Simulation summary

Q: What does vdW-DF-cx give for monoclinic hafnium tritelluride (HfTe3) [P21/m]?
A: The cell volume V is 224.2 Å³ and the number of formula units Z is 2.

Task: estimate the DFT-PBEsol result for hexagonal Cu3 In1 [P63/mmc].
Answer: unit cell volume 109.2 Å³ and number of atoms in the cell 8

Q: What does DFT (r2SCAN) give for trigonal N1 S2 Sc3 [P-3m1]?
A: The conventional cell volume (Z = 1) is 92.28 Å³.

Q: What does DFT-PBEsol give for orthorhombic Ni1 Pt2 Si3 Ti3 [Imm2]?
A: The unit-cell volume (Z = 2) is 283.5 Å³.

Task: estimate the LAK result for witherite (barium carbonate).
Answer: unit cell volume 310.2 Å³ and number of atoms in the cell 20

Q: What does DFT (r2SCAN) give for orthorhombic Al1 Ga4 Sb5 [Imm2]?
A: The unit-cell volume is 579.4 Å³ and the number of atoms in the cell is 20.

Task: estimate the PBE+D3(BJ) result for trigonal Al1 B1 N2 [P3m1].
Answer: unit-cell volume (Z = 3) 145.3 Å³

Q: What does PET-MAD-S 1.6 (machine-learned potential) give for tetragonal Pt8 Ti1 [I4/mmm]?
A: The unit cell volume (Z = 2) is 274.1 Å³.

Q: What does r2SCAN+rVV10 give for triclinic Ag2 Br8 Sn1 Tl1 [P-1]?
A: The cell volume V (12 atoms) is 354.6 Å³.

Task: estimate the r2SCAN+D3(BJ)-ATM result for monoclinic Cl2 F4 In1 Tl1 [C2/m].
Answer: volume of the conventional unit cell 283.6 Å³ and number of formula units Z 2

Task: estimate the DFT-PBE result for orthorhombic Au1 Lu1 Se2 [Pnnm].
Answer: conventional cell volume (Z = 2) 200.2 Å³ and volume per atom 25.02 Å³

Task: estimate the r2SCAN+SOC result for rock-salt titanium(III) nitride.
Answer: cell volume V (8 atoms) 75.82 Å³